Compound	Symmetry	System	Method	Remark	Result
ZrSi2-type hafnium disilicide	-	Pb substitutional on Si (next to 4 Hf and 4 Si), 25% Pb	DFT (LDA)	-	electronic density of states near the Fermi level (within about 0.4 eV) 0.306 states/eV per atom
tetragonal barium molybdenum oxide Ba$_2$MoO$_4$	I4/mmm, No. 139	neutral Mo-site vacancy, 35-atom cell	vdW-DF2	-	electronic density of states near the Fermi level (within about 0.4 eV) 0.324 states/eV per atom
trigonal Pt$_4$S$_2$Se$_5$Te	P3m1, No. 156	+1.5% biaxial strain in the (0001) plane	HSE06+D3(BJ)	-	electronic density of states near the Fermi level (within about 0.4 eV) 0.205 states/eV per atom; ΔE vs. the undeformed cell 5.630 meV atom⁻¹; mean biaxial stress (tension positive) 3.241 GPa
tetragonal tantalum niobium selenide TaNbSe	I4mm, No. 107	-	mTASK	-	electronic density of states near the Fermi level (within about 0.4 eV) 0.486 states/eV per atom
monoclinic YMgZn$_{11}$ intermetallic	C2/m, No. 12	middle pair	vdW-DF	-	electronic density of states near the Fermi level (within about 0.4 eV) 0.240 states/eV per atom
Be12Pd	I4/mmm	neutral Pd vacancy, 52-atom cell	DFT-HSE06	-	electronic density of states near the Fermi level (within about 0.4 eV) 0.145 states/eV per atom
SiSb2Te4	R-3m	R-3m order with 20% unlike pairs	rev-vdW-DF2	-	electronic density of states near the Fermi level (within about 0.4 eV) 0.363 states/eV per atom; configurational energy relative to the ordered R-3m structure containing 40% unlike pairs 20.37 meV atom⁻¹
Ti2AlN	P63/mmc	-	optB88-vdW	-	electronic density of states near the Fermi level (within about 0.4 eV) 0.464 states/eV per atom
rhombohedral yttrium ruthenium iodide Y$_7$RuI$_{12}$	R-3, No. 148	-	rMS-RPBEl	-	electronic density of states near the Fermi level (within about 0.4 eV) 0.436 states/eV per atom; spin polarization around the Fermi energy -17.05 %; largest on-site spin moment 0.095 Bohr magnetons
monoclinic nickel gallium sulfide Ni$_2$GaS$_3$	Cc, No. 9	-	DFT-r2SCAN	-	electronic density of states near the Fermi level (within about 0.4 eV) 0.773 states/eV per atom
trigonal chromium niobium hafnium nitride Cr$_3$NbHf$_2$N$_6$	P3m1, No. 156	at 7.5 GPa	DFT-r2SCAN	-	electronic density of states near the Fermi level (within about 0.4 eV) 0.231 states/eV per atom; spin polarization around the Fermi energy -22.80 %; largest on-site spin moment 2.469 Bohr magnetons
AuBiAs	P213	-	DFT-r2SCAN	-	electronic density of states near the Fermi level (within about 0.4 eV) 0.417 states/eV per atom
tetragonal Ba$_2$SrPd$_4$Sn$_3$ intermetallic	P-4m2, No. 115	neutral Pd-site vacancy (site 3 of 3), 30-atom cell	vdW-DF2	-	electronic density of states near the Fermi level (within about 0.4 eV) 0.661 states/eV per atom
WMoAl2	P4mm	neutral W vacancy, 32-atom cell	DFT-PBEsol	-	electronic density of states near the Fermi level (within about 0.4 eV) 0.517 states/eV per atom
La2Ni4InGa3	P-4m2	neutral Ga-on-La antisite, 30-atom cell	HISS	-	electronic density of states near the Fermi level (within about 0.4 eV) 0.479 states/eV per atom
orthorhombic SrIrIn$_2$ intermetallic	Cmcm, No. 63	-	DFT-PBEsol	-	electronic density of states near the Fermi level (within about 0.4 eV) 0.486 states/eV per atom
Ba8LaYC10	P4	on the lattice of Ba8LaYO10	DFT-PBEsol	-	electronic density of states near the Fermi level (within about 0.4 eV) 0.953 states/eV per atom
monoclinic sodium cadmium germanide Na$_6$CdGe$_2$	C2/m, No. 12	Sb substitutional on Cd, 1 in 4	r2SCAN+SOC	-	electronic density of states near the Fermi level (within about 0.4 eV) 0.257 states/eV per atom
Ti6CN2	P-31m	-	HISS	-	electronic density of states near the Fermi level (within about 0.4 eV) 0.426 states/eV per atom; spin polarization around the Fermi energy -1.67 %; largest on-site spin moment 0.165 Bohr magnetons
tetragonal MnFe$_2$CoNi$_8$ intermetallic	P4/mmm, No. 123	-	DFT-r2SCAN	-	electronic density of states near the Fermi level (within about 0.4 eV) 0.564 states/eV per atom; spin polarization around the Fermi energy -46.38 %; largest on-site spin moment 3.546 Bohr magnetons
Si7C5	Pm	-	GFN1-xTB (tight binding)	-	electronic density of states near the Fermi level (within about 0.4 eV) 0.171 states/eV per atom
V3AuN	P4/mmm, #123	lattice parameters set to Mn3AuN values	DFT-PBEsol	-	electronic density of states near the Fermi level (within about 0.4 eV) 0.955 states/eV per atom
RuRh7Pt4	P-3m1	Al substituting for Pt (site 1 of 2), 25% Al	WC	-	electronic density of states near the Fermi level (within about 0.4 eV) 1.233 states/eV per atom
beta-ditantalum nitride	-	O substitutional on N (site 2 of 2), 16.7% O	optB88-vdW	-	electronic density of states near the Fermi level (within about 0.4 eV) 0.447 states/eV per atom
orthorhombic tin lead germanide SnPbGe$_2$	Pmn2$_1$, No. 31	-	DFT-r2SCAN	-	electronic density of states near the Fermi level (within about 0.4 eV) 0.100 states/eV per atom; relative energy E$_{rel}$ (reference: Pmc21 ordering) 0.871 meV atom⁻¹
monoclinic Rh$_4$Ta$_4$As$_3$P	Pm, No. 6	-	r2SCAN+rVV10	-	electronic density of states near the Fermi level (within about 0.4 eV) 0.523 states/eV per atom
tetragonal neptunium nickel silicide NpNi$_2$Si$_2$	I4/mmm, No. 139	+2.25% biaxial strain in the (110) plane	PBEsol+SOC	doubtful: the average over energy may be far from the value at the Fermi level itself, and can even change the other way	electronic density of states near the Fermi level (within about 0.4 eV) 1.478 states/eV per atom
triclinic C$_4$N$_5$S$_3$	P-1, No. 2	at 2 GPa	r2SCAN+D3(BJ)-ATM	-	electronic density of states near the Fermi level (within about 0.4 eV) 0.163 states/eV per atom
orthorhombic Bi$_2$InAlSc$_8$N$_4$	Imm2, No. 44	-	DFT (LDA)	-	electronic density of states near the Fermi level (within about 0.4 eV) 0.499 states/eV per atom
Zr3Co6Al2In	Immm	-	HISS	-	electronic density of states near the Fermi level (within about 0.4 eV) 0.313 states/eV per atom; spin polarization around the Fermi energy -30.44 %; largest on-site spin moment 1.879 Bohr magnetons
monoclinic barium palladium antimonide BaPdSb$_2$	P2$_1$/m, No. 11	neutral Pd-site vacancy, 32-atom cell	DFT-PBEsol	-	electronic density of states near the Fermi level (within about 0.4 eV) 0.399 states/eV per atom
orthorhombic InB$_6$N$_4$As$_3$	Imm2, No. 44	-	DFT-r2SCAN	-	electronic density of states near the Fermi level (within about 0.4 eV) 0.054 states/eV per atom